Within r2SCAN+rVV10, CaZn(TeO3)2 (C2/c) is found to have a C11 of 57.4 GPa, a C12 of 14.7 GPa, a C13 of 36.1 GPa, a C22 of 32.6 GPa, a C23 of 18.4 GPa and a C33 of 109 GPa.
Within r2SCAN meta-GGA, YbPdSb (Pnma) is found to have a C11 of 119 GPa, a C12 of 45.1 GPa, a C13 of 53.5 GPa, a C22 of 156 GPa, a C23 of 89.6 GPa and a C33 of 150 GPa.
Within r2SCAN meta-GGA, rhombohedral Bi2 O6 Pd1 Zn1 (R3) is found to have a C15 of 7.9 GPa.
rhombohedral Ba1 C4 Co3 O12 (R3) was studied in r2SCAN+U, where its C11 equals 180 GPa, its C12 equals 92.7 GPa, its C13 equals 59.4 GPa, its C33 equals 90.0 GPa, its C44 equals 31.6 GPa and its C14 equals 13.3 GPa.
Within r2SCAN+rVV10, monoclinic Ag1 Au1 S2 (C2/m) is found to have a C44 of 32.2 GPa, a C55 of 11.9 GPa, a C66 of 5.4 GPa, a C15 of -11.6 GPa, a C25 of 6.1 GPa and a C35 of 1.1 GPa.
Within r2SCAN meta-GGA, trigonal Au2 Ba1 La1 Zn2 (P3̄m1) is found to have a C11 of 95.4 GPa, a C12 of 57.2 GPa, a C13 of 39.9 GPa, a C33 of 63.0 GPa, a C44 of 13.7 GPa and a C14 of 1.4 GPa.
Ca2Ni6GeC (R-3m) was studied in r2SCAN meta-GGA, where its C11 equals 198 GPa, its C12 equals 84.0 GPa, its C13 equals 107 GPa, its C33 equals 199 GPa, its C44 equals 68.1 GPa and its C14 equals -15.0 GPa.
tetragonal Al1 Ir2 Zn1 (P4/mmm) was studied in r2SCAN meta-GGA, where its C11 equals 419 GPa, its C12 equals 137 GPa, its C13 equals 173 GPa, its C33 equals 386 GPa, its C44 equals 137 GPa and its C66 equals 101 GPa.
orthorhombic Ge1 Pt2 Zr1 (Cmcm) was studied in r2SCAN meta-GGA, where its C11 equals 284 GPa, its C12 equals 164 GPa, its C13 equals 157 GPa, its C22 equals 240 GPa, its C23 equals 127 GPa and its C33 equals 357 GPa.
Within r2SCAN+rVV10, tetragonal Ba1 Bi2 O1 Sc2 (P4/mmm) is found to have a C11 of 129 GPa, a C12 of 48.6 GPa, a C13 of 33.0 GPa, a C33 of 71.1 GPa, a C44 of 30.5 GPa and a C66 of 59.6 GPa.
monoclinic Na2 P2 S6 (P2₁/m) was studied in r2SCAN meta-GGA, where its C46 equals 0.5 GPa.
Within r2SCAN meta-GGA, NdS (Fm-3m) is found to have a C11 of 228 GPa, a C12 of 25.3 GPa and a C44 of 20.3 GPa.
Within r2SCAN meta-GGA, omega-phase Zr is found to have a C11 of 167 GPa, a C12 of 70.7 GPa, a C13 of 48.0 GPa, a C33 of 210 GPa and a C44 of 39.9 GPa.
tetragonal In19 Mg1 (P4/mmm) was studied in r2SCAN meta-GGA, where its C11 equals 42.5 GPa, its C12 equals 40.4 GPa, its C13 equals 44.9 GPa, its C33 equals 37.8 GPa, its C44 equals 4.9 GPa and its C66 equals 7.8 GPa.
Ni3ZnAl2 (P4/mmm) was studied in r2SCAN meta-GGA, where its C11 equals 206 GPa, its C12 equals 159 GPa, its C13 equals 158 GPa, its C33 equals 202 GPa, its C44 equals 130 GPa and its C66 equals 129 GPa.
Zn4MnTe5 (I-4) was studied in r2SCAN+rVV10 and PBEsol+U, where its C11 equals 73.6 GPa, its C12 equals 35.6 GPa, its C13 equals 41.1 GPa, its C33 equals 68.8 GPa, its C44 equals 28.9 GPa and its C66 equals 23.6 GPa.